compound & space group & method & remark & result & measured \\
\hline
monoclinic GaNi$_{2}$Ta$_{3}$ & #12 & DFT (r2SCAN) & - & crystallographic density D$_{x}$ 13.91 g/cm^3; decomposition energy ΔE$_{d}$ (compound minus competing phases) 10 meV/atom; DOS at E$_{F}$ 0.71 per eV per atom & - \\
amorphous Mo70B30 & - & DFT (r2SCAN) & a learned potential made the glass & dens. 9.001 g/cm^3; mean coordination number ⟨r⟩ 11.977; mean bond distance 2.649 Å; energy of formation ΔE$_{f}$ -0.008 eV/atom & - \\
rhombohedral SnK$_{4}$Cl$_{6}$ & #167 & r2SCAN+rVV10 & - & crystallographic density D$_{x}$ 2.50 g/cm^3; decomposition energy ΔE$_{d}$ (compound minus competing phases) 22 meV/atom; cohesive energy (E$_{coh}$) 3.35 eV/atom & - \\
orthorhombic ZnCo & #51 & DFT (r2SCAN) & - & crystallographic density D$_{x}$ 8.60 g/cm^3; decomposition energy ΔE$_{d}$ (compound minus competing phases) 89 meV/atom; cohesive energy (E$_{coh}$) 3.07 eV/atom; DOS at E$_{F}$ 0.67 per eV per atom & - \\
AsF₃MnPt₂ & P1̄ & r2SCAN+rVV10 & - & crystallographic density D$_{x}$ 8.46 g/cm^3 & - \\
monoclinic VAgBaTe$_{3}$ & #11 & r2SCAN+rVV10 & - & crystallographic density D$_{x}$ 6.49 g/cm^3 & - \\
monoclinic FeNbO4 & P2/c & r2SCAN+U & - & crystallographic density D$_{x}$ 5.38 g/cm^3; decomposition energy ΔE$_{d}$ (compound minus competing phases) -19 meV/atom & - \\
triclinic Sm$_{8}$Cs$_{8}$Ge$_{7}$SiSe$_{32}$ & #1 & HSEsol & - & crystallographic density D$_{x}$ 5.13 g/cm^3; decomposition energy ΔE$_{d}$ (compound minus competing phases) 0 meV/atom & - \\
Rb2Cu3O4 & C2/m & r2SCAN+U & - & crystallographic density D$_{x}$ 4.59 g/cm^3; decomposition energy ΔE$_{d}$ (compound minus competing phases) 33 meV/atom & - \\
cubic Nb$_{3}$YBa$_{4}$O$_{12}$ & #229 & DFT (r2SCAN) & - & crystallographic density D$_{x}$ 6.35 g/cm^3 & - \\
zinc blende magnesium selenide & - & r2SCAN+rVV10 & - & crystallographic density D$_{x}$ 3.29 g/cm^3; decomposition energy ΔE$_{d}$ (compound minus competing phases) 24 meV/atom; cohesive energy (E$_{coh}$) 3.71 eV/atom & MgSe (phase not stated): cohesive energy = 662 kJ/mol (heats of formation); MgSe (rock salt, Fm-3m): density = 4.2 g/cm³ \\
amorphous antimony-tellurium-selenium (10 at.% Sb, 21 at.% Te and 69 at.% Se) & - & r2SCAN+rVV10 & a learned potential made the glass & mass density ρ$_{m}$ 4.89 g/cm^3 & - \\
rhombohedral bismuth telluride & #166 & r2SCAN+rVV10 & - & crystallographic density D$_{x}$ 7.59 g/cm^3; decomposition energy ΔE$_{d}$ (compound minus competing phases) -64 meV/atom; cohesive energy (E$_{coh}$) 2.79 eV/atom & density = 7.73 g/cm³ (298 K), cohesive energy = 2.34 eV per atom (heats of formation) \\
a-Si$_{22.4}$Al$_{9.4}$Y$_{4.3}$O$_{60.7}$N$_{3.2}$ & - & a learned potential & - & dens. 2.763 g/cm^3; atomic density 72.856 atoms/nm³; mean cationic coordination number 4.348 & - \\
hexagonal Ti$_{13}$Si$_{3}$B$_{20}$ & #187 & DFT (r2SCAN) & - & crystallographic density D$_{x}$ 4.40 g/cm^3; decomposition energy ΔE$_{d}$ (compound minus competing phases) 41 meV/atom; cohesive energy (E$_{coh}$) 6.54 eV/atom; DOS at E$_{F}$ 0.16 per eV per atom & - \\
orthorhombic Hf$_{3}$Ba$_{5}$C$_{2}$O$_{10}$ & #51 & DFT (r2SCAN) & - & crystallographic density D$_{x}$ 6.88 g/cm^3; decomposition energy ΔE$_{d}$ (compound minus competing phases) 44 meV/atom; cohesive energy (E$_{coh}$) 6.66 eV/atom & - \\
amorphous Si55Y45 oxynitride with 19% N & - & a learned potential & - & dens. 3.883 g/cm^3; atomic density 75.874 atoms/nm³; mean cationic coordination number 5.208 & - \\
Ba2PtZn & P63/mmc & vdW-DF-cx & - & crystallographic density D$_{x}$ 6.31 g/cm^3; decomposition energy ΔE$_{d}$ (compound minus competing phases) -21 meV/atom; DOS at E$_{F}$ 0.61 per eV per atom & - \\
FeBeGe & I4mm & DFT (r2SCAN) & - & crystallographic density D$_{x}$ 7.25 g/cm^3; decomposition energy ΔE$_{d}$ (compound minus competing phases) 205 meV/atom; cohesive energy (E$_{coh}$) 4.04 eV/atom & - \\
amorphous arsenic-tellurium-selenium (30 at.% As, 9 at.% Te and 61 at.% Se) & - & r2SCAN+rVV10 & a learned potential made the glass & dens. 4.576 g/cm^3; Young's modulus (Y) 14.626 GPa; mean coordination number ⟨r⟩ 2.310; mean bond distance 2.451 Å; energy of formation ΔE$_{f}$ -0.003 eV/atom & - \\
α-tin selenide & #62 & optB86b-vdW & - & crystallographic density D$_{x}$ 6.08 g/cm^3; decomposition energy ΔE$_{d}$ (compound minus competing phases) -91 meV/atom & density = 6.18 g/cm³ (theoretical (fully dense) density) \\
monoclinic ZrZnBi$_{2}$O$_{6}$ & #7 & r2SCAN+rVV10 & - & crystallographic density D$_{x}$ 7.62 g/cm^3; decomposition energy ΔE$_{d}$ (compound minus competing phases) 111 meV/atom; cohesive energy (E$_{coh}$) 5.02 eV/atom & - \\
praseodymium nickel antimonide PrNi₂Sb₂ & I4/mmm & DFT (r2SCAN) & - & crystallographic density D$_{x}$ 8.23 g/cm^3 & - \\
orthorhombic NiCs$_{2}$Sb$_{2}$ & #63 & DFT (r2SCAN) & - & crystallographic density D$_{x}$ 4.96 g/cm^3; decomposition energy ΔE$_{d}$ (compound minus competing phases) 26 meV/atom; cohesive energy (E$_{coh}$) 2.69 eV/atom & - \\